Simulation summary

| crystal | symmetry | method | remark | total magnetic moment [μB/formula unit] |
|---|---|---|---|---|
| ZrMn3Zn9 | C2/m | r2SCAN | - | 0.00 |
| half-Heusler TiNiGe | F-43m | r2SCAN | - | 0.00 |
| Nb9 O32 Ru7 | Fmm2 | r2SCAN | - | 5.00 |
| Cu1 O7 Sr1 V2 | Pnma | r²SCAN+U | the magnetic order is undecided | 1.00 |
| TaVSe5 | I4mm | PBEsol | another spin order may be lower | 0.81 |
| MnVO4 | Cmmm | PBEsol | - | 3.19 |
| As4 Co1 Fe1 Rh1 Sb1 | P1 | r²SCAN+rVV10 | - | 0.00 |
| Ba2 Bi1 Mn2 Sb3 | Immm | PBE | - | 0.00 |
| VS | Fm-3m | vdW-DF-cx | not the ground state | 2.77 |
| Ti4AgGa7Al4 | P4/mmm | r2SCAN | - | 0.00 |
| Sr2CuO2Cl2 | I4/mmm | r²SCAN+U | - | 0.00 |
| As2 Mo3 O12 | P21/c | HSE06 | - | 0.00 |
| Br4 Rb1 Sb1 | Pnna | r²SCAN+rVV10 | - | 0.00 |
| Al2 Co5 Zr1 | R-3m | PBEsol | doubtful; another spin order may be lower | 4.76 |
| perovskite potassium nickel trifluoride | Pm-3m | LDA | other calculations of this phase find no net moment | 2.0 |
| Fe1 Pd2 Te2 | P21/m | r2SCAN | - | 3.1 |